Calculated properties

Q: What does r2SCAN give for the (20-1) surface of monoclinic CoNi2Se4 (space group C2/m) (top layer Se, then Ni)?
A: The electron work function is 5.21 eV.

Q: What does r²SCAN+rVV10 give for triclinic C14H10N2O6V (space group P-1)?
A: The magnetic polarization J is 0.035 T.